formula	space group	theory	result
rhombohedral LiSb₂Te₄	R3̄m	r²SCAN+rVV10	unit-cell volume (hexagonal axes) 626.4 Å³; number of formula units Z 3
cubic HfTiRuIr	F4̄3m	DFT (r2SCAN)	unit-cell volume (Z = 4) 254.9 Å³
orthorhombic Al₃NAs₂	Imm2	DFT (r2SCAN)	unit-cell volume 213.2 Å³; number of atoms in the cell 12; volume per atom 17.76 Å³
CrB-type TaB	-	DFT (PBEsol)	unit-cell volume 88.94 Å³; number of atoms in the cell 8